Compound	Space group	Method	Result
Ti<sub>2</sub>Sr<sub>2</sub>O<sub>5</sub>	Pbam, no. 55	r2SCAN+U	elastic stiffness constant C<sub>44</sub> 76.1 GPa; elastic stiffness constant C<sub>55</sub> 80.8 GPa; elastic stiffness constant C<sub>66</sub> 61.3 GPa
MnPd8Pt2	C2/m	r2SCAN	elastic stiffness constant C<sub>46</sub> -5.0 GPa
NiGe	P6/mmm, no. 191	r2SCAN	elastic stiffness constant C<sub>11</sub> 238 GPa; elastic stiffness constant C<sub>12</sub> 118 GPa; elastic stiffness constant C<sub>13</sub> 96.0 GPa; elastic stiffness constant C<sub>33</sub> 269 GPa; elastic stiffness constant C<sub>44</sub> 60.0 GPa
hexagonal TmRu3B2	P6/mmm	r2SCAN	elastic stiffness constant C<sub>11</sub> 379 GPa; elastic stiffness constant C<sub>12</sub> 197 GPa; elastic stiffness constant C<sub>13</sub> 148 GPa; elastic stiffness constant C<sub>33</sub> 433 GPa; elastic stiffness constant C<sub>44</sub> 125 GPa
RbCd(NO2)3	R3	r2SCAN	elastic stiffness constant C<sub>15</sub> -0.4 GPa
MnSr<sub>2</sub>N<sub>3</sub>	P-1, no. 2	r2SCAN	elastic stiffness constant C<sub>11</sub> 136 GPa; elastic stiffness constant C<sub>12</sub> 47.5 GPa; elastic stiffness constant C<sub>13</sub> 59.0 GPa; elastic stiffness constant C<sub>22</sub> 193 GPa; elastic stiffness constant C<sub>23</sub> 63.3 GPa; elastic stiffness constant C<sub>33</sub> 198 GPa
PtRh<sub>2</sub>Nb<sub>3</sub>	P4/mmm, no. 123	r2SCAN	elastic stiffness constant C<sub>11</sub> 404 GPa; elastic stiffness constant C<sub>12</sub> 134 GPa; elastic stiffness constant C<sub>13</sub> 172 GPa; elastic stiffness constant C<sub>33</sub> 408 GPa; elastic stiffness constant C<sub>44</sub> 120 GPa; elastic stiffness constant C<sub>66</sub> 31.7 GPa
Ca<sub>6</sub>PN<sub>2</sub>	C2/m, no. 12	r2SCAN	elastic stiffness constant C<sub>46</sub> 0.2 GPa
Al<sub>7</sub>Cu<sub>5</sub>Mg	Imm2, no. 44	r2SCAN	elastic stiffness constant C<sub>11</sub> 191 GPa; elastic stiffness constant C<sub>12</sub> 76.6 GPa; elastic stiffness constant C<sub>13</sub> 64.1 GPa; elastic stiffness constant C<sub>22</sub> 186 GPa; elastic stiffness constant C<sub>23</sub> 75.2 GPa; elastic stiffness constant C<sub>33</sub> 210 GPa
MoWZn<sub>2</sub>O<sub>6</sub>	P2<sub>1</sub>/c, no. 14	r2SCAN+U	elastic stiffness constant C<sub>44</sub> 64.7 GPa; elastic stiffness constant C<sub>55</sub> 79.5 GPa; elastic stiffness constant C<sub>66</sub> 113 GPa; elastic stiffness constant C<sub>15</sub> 14.6 GPa; elastic stiffness constant C<sub>25</sub> 5.3 GPa; elastic stiffness constant C<sub>35</sub> -11.9 GPa
Rh3ZnIn2	P4/mmm	r2SCAN	elastic stiffness constant C<sub>11</sub> 259 GPa; elastic stiffness constant C<sub>12</sub> 138 GPa; elastic stiffness constant C<sub>13</sub> 140 GPa; elastic stiffness constant C<sub>33</sub> 267 GPa; elastic stiffness constant C<sub>44</sub> 93.1 GPa; elastic stiffness constant C<sub>66</sub> 96.5 GPa
Bi3O3S	R-3	r2SCAN	elastic stiffness constant C<sub>11</sub> 55.6 GPa; elastic stiffness constant C<sub>12</sub> 7.8 GPa; elastic stiffness constant C<sub>13</sub> 19.0 GPa; elastic stiffness constant C<sub>33</sub> 68.1 GPa; elastic stiffness constant C<sub>44</sub> 33.6 GPa; elastic stiffness constant C<sub>14</sub> -4.1 GPa